We ran r2SCAN+U on orthoferrite EuFeO$_{3}$ and found that its electron density-of-states effective mass is 8.6 m_e, its N$_{C}$ (300 K) is 6.4e+20 cm⁻³, its energy difference from the first conduction band to the next with the same spin is 0.00 eV, its energy distance to the bottom of the conduction band of opposite spin is 2.51 eV, its hole mass is 2.0 m_e and its density-of-states mass m$_{d}$* for holes is 1.5 m_e.